Computed values

VAu4 (space group I4/m) by BEEF-vdW (remark: not the ground state) → E_f 0.03 eV per atom
Co3Al9Si (space group P63/mmc) by r2SCAN → bulk modulus K 140 GPa
Fe4OF7 (space group Cm) by r2SCAN+U → theoretical direct band gap 2.11 eV
schreibersite (triiron phosphide) by LAK → cell parameter a 9.259 Å, cell length c 4.713 Å; vs measured: a = 9.108, c = 4.455 Å (body-centred tetragonal, X-ray diffraction)